Simulation summary

tetragonal Ta3W2Mo(110) surface [P4/mmm, no. 123], thickness t = 6.8 Å / DFT (r2SCAN) / workfunction 4.8 eV
monoclinic CaCr2O7 (calcium dichromate) [P2_1, no. 4] / DFT (r2SCAN) / m_e* 18.00 m0
monoclinic Cu2HfTe2Se [C2/m, no. 12], Al_Hf / r²SCAN with HSE06 band edges / acceptor ionization energy (-/0) 0.02 eV / (-/0) thermodynamic transition level below the conduction band edge 0.86 eV
rhombohedral TaS2 (tantalum disulfide) [R-3m, no. 166] / r²SCAN+D3(BJ) / N(E) within ~0.4 eV of E_F 0.437 states/eV per atom
triclinic Nd4PdO7 [P-1, no. 2] / DFT (r2SCAN) / average volume of neodymium atoms by Bader partitioning 16.5 Å3 / average volume of palladium atoms by Bader partitioning 17.3 Å3 / average volume of oxygen atoms by Bader partitioning 13.9 Å3
monoclinic SmYb4O(BO3)3 [Cm, no. 8] / DFT (r2SCAN) / average volume per atom 13 Å³ per atom
tetragonal Cr3NiRh4 [I4/mmm, no. 139] / DFT (r2SCAN) / modulus of rigidity (G) 113 GPa / E-modulus 283 GPa / Poisson's ratio 0.26 / volumetric mass density 9.88 g cm⁻³ / bulk modulus 195 GPa / universal elastic anisotropy index 0.76
trigonal Ba3Mn2MoO9 [P-3m1, no. 164] / r²SCAN+U / manganese electric field gradient (V_zz) -0.29 ×10²¹ V/m² / EFG asymmetry parameter η at the Mn site 0.00 / absolute value of eQV_zz/h at the manganese nucleus 2.32 MHz / highest Mn NQR frequency 0.696 MHz / molybdenum electric field gradient (V_zz) 0.25 ×10²¹ V/m² / EFG asymmetry parameter η at the Mo site 0.00
tetragonal Y4Ru3Ag [P4/mmm, no. 123] / DFT (r2SCAN) / perceptual lightness L* 76 / CIELAB a* 4 / b* 6 / CIE 1976 a,b chroma 7
orthorhombic yttrium tungstate [Pbcn, no. 60], O_i / r²SCAN with HSE06 band edges / (0/+) thermodynamic transition level above the valence band edge 1.01 eV / donor ionization energy (0/+) 5.14 eV / acceptor ionization energy (-/0) 3.43 eV / (-/0) thermodynamic transition level below the conduction band edge 2.73 eV / (2-/-) thermodynamic transition level above the valence band edge 3.88 eV / (2-/-) thermodynamic transition level below the conduction band edge 2.27 eV
triclinic C20H10N4O2 [P-1, no. 2] / r²SCAN+rVV10 / number of electrons in occupied 2p states per N atom 3.4 / centre of gravity of the occupied N 2p states with respect to the top of the valence band -4.65 eV
monoclinic MgCrO4 (magnesium chromate) [C2/m, no. 12] / hybrid DFT (HSE06) / calculated bandgap 3.8 eV